Computed values

WTiCrC3 [P3m1] was studied in PBEsol, where its conventional cell volume (Z = 1) equals 57.68 Å³.

V3WRe [I4mm] was studied in r2SCAN, where its unit cell volume equals 139.1 Å³ and its number of formula units Z equals 2.

BaOsIrB$_2$ [I$\bar{4}$m2, tetragonal] was studied in r2SCANh, where its unit cell volume equals 181.3 Å³ and its number of formula units Z equals 2.

sodium bifluoride [R$\bar{3}$m, rhombohedral] was studied in N12, where its volume of the unit cell (hexagonal axes, 12 atoms) equals 140.4 Å³.

Ag3ZrSe4 [Pmm2] was studied in PBEsol, where its conventional cell volume (Z = 1) equals 205.6 Å³.

Within r2SCAN+rVV10, Fe(CH6N3)2(SO4)2F [C2/c] is found to have a unit cell volume of 1197 Å³ and a number of atoms in the cell of 128.

gallium triiodide [Cmcm, orthorhombic] was studied in r2SCAN+D4, where its unit cell volume equals 692.6 Å³ and its number of formula units Z equals 4.

Within AM05, TiSiO4 [I-4m2] is found to have a unit cell volume of 121.1 Å³ and a number of formula units Z of 2.